DFT results

At the rev-vdW-DF2 level, MnS2 (R-3m) shows a unit cell volume (hexagonal axes, 18 atoms) of 311.6 Å³.

At the MACE-MPA-0 (machine-learned potential) level, ZnCdAl4O8 (F-43m) shows a unit cell volume (56 atoms) of 575.2 Å³ and a volume per atom of 10.27 Å³.

At the r2SCAN meta-GGA level, Fe2B7 (Pbam) shows a unit cell volume (72 atoms) of 514.8 Å³.

At the r2SCAN meta-GGA level, Ga2AlP3 (I-4m2) shows a unit cell volume (12 atoms) of 244.3 Å³.

At the rVV10 level, P (R-3m) shows a unit cell volume (hexagonal axes, 24 atoms) of 617.0 Å³ and a volume per atom of 25.71 Å³.

At the AM05 level, KLaZr2O6 (I-42m) shows a unit cell volume of 275.0 Å³ and a number of atoms in the cell of 20.

At the MACE-MPA-0 (machine-learned potential) level, HfV2H4 (I41/a) shows a unit cell volume (28 atoms) of 230.6 Å³ and a volume per atom of 8.236 Å³.

At the r2SCAN+rVV10 level, RbAgUS3 (Cmcm) shows a unit cell volume (Z = 4) of 617.8 Å³.

According to revPBE, Sn2SSe (R-3m) has a unit cell volume (hexagonal axes) of 323.7 Å³ and a number of formula units Z of 3.

According to r2SCAN meta-GGA, Ba3Nb6Si4O26 (P31m) has a unit cell volume (Z = 1) of 551.9 Å³ and a volume per atom of 14.15 Å³.

According to r2SCAN meta-GGA, Li2CrO3 (C2/c) has a unit cell volume of 194.4 Å³, a number of atoms in the cell of 24 and a volume per atom of 8.100 Å³.

At the DFT (PBEsol) level, CaPdInGe (R3m) shows a unit cell volume (hexagonal axes) of 272.5 Å³, a number of formula units Z of 3 and a volume per atom of 22.71 Å³.

According to SevenNet-0 (machine-learned potential), CuNiSn2 (P-3m1) has a unit cell volume of 73.15 Å³, a number of atoms in the cell of 4 and a volume per atom of 18.29 Å³.

According to PET-OMat-S+D3(BJ) (machine-learned potential), ScInN2 (R-3m) has a unit cell volume (hexagonal axes) of 143.5 Å³ and a number of formula units Z of 3.

At the DFT (PBEsol) level, Ge2Zn3O5 (Cm) (remark: doubtful: two programs disagree under PBEsol) shows a unit cell volume of 263.8 Å³, a number of atoms in the cell of 20 and a volume per atom of 13.19 Å³.

At the DFT (PBEsol) level, TiMo2 (Fd-3m) shows a unit cell volume (Z = 8) of 395.5 Å³ and a volume per atom of 16.48 Å³.

At the DFT (PBE) level, Cd2Mg3ZnO6 (Cm) shows a unit cell volume (24 atoms) of 328.2 Å³ and a volume per atom of 13.68 Å³.

At the r2SCAN meta-GGA level, Tm5Tl3 (P63/mcm) shows a unit cell volume of 440.3 Å³, a number of formula units Z of 2 and a volume per atom of 27.52 Å³.

At the r2SCAN+D3(BJ)-ATM level, Ca8CdPd3 (P422) shows a unit cell volume of 340.4 Å³, a number of atoms in the cell of 12 and a volume per atom of 28.36 Å³.

At the DFT-LDA level, B2 ZrRu (Pm-3m) shows a unit cell volume (2 atoms) of 32.87 Å³.

According to r2SCAN+rVV10, C6H4SBr2 (P21/c) has a unit cell volume (Z = 4) of 744.1 Å³ and a volume per atom of 14.31 Å³.

According to r2SCAN+rVV10, Tl2HgSiSe4 (I-42m) has a unit cell volume (Z = 2) of 428.3 Å³.

At the r2SCAN+D3(BJ) level, HgTe (F-43m) shows a unit cell volume of 279.5 Å³ and a number of atoms in the cell of 8.

At the DFT-LDA level, GaAlN2 (P3m1) shows a unit cell volume of 43.59 Å³ and a number of formula units Z of 1.

At the DFT-LDA level, Y6SiC2Pb (P4/mmm) shows a unit cell volume (Z = 1) of 215.6 Å³ and a volume per atom of 21.56 Å³.

According to DFT (PBE), Mn2Al (P6/mmm) has a unit cell volume of 38.91 Å³ and a number of atoms in the cell of 3.

According to DFT (PBE), SrAg2ZrTe4 (Cmm2) has a unit cell volume of 525.1 Å³, a number of atoms in the cell of 16 and a volume per atom of 32.82 Å³.

According to r2SCAN meta-GGA, Sc2CoAl8 (P4/mmm) has a unit cell volume of 180.0 Å³, a number of atoms in the cell of 11 and a volume per atom of 16.36 Å³.

According to r2SCAN meta-GGA, Sr2Ir3AuSn4 (P-4m2) has a unit cell volume (Z = 1) of 229.7 Å³.

According to r2SCAN meta-GGA, Sc3AlO (Cmcm) has a unit cell volume (20 atoms) of 342.2 Å³.

At the r2SCAN meta-GGA level, NaCl-type YS shows a unit cell volume of 168.5 Å³ and a number of formula units Z of 4.

At the r2SCANh level, Cs3As (P63cm) shows a unit cell volume (24 atoms) of 1146 Å³.